Calculated properties

Within SCAN+rVV10, Pt7Fe2 (space group Fmmm, #69) is found to have a near-Fermi-level density of states (DOS, window half-width ≈ 0.2 eV) of 0.660 states/eV per atom, a spin polarization near the Fermi level of -22.11 % and a maximum spin magnetic moment on a single atom of 3.444 μB.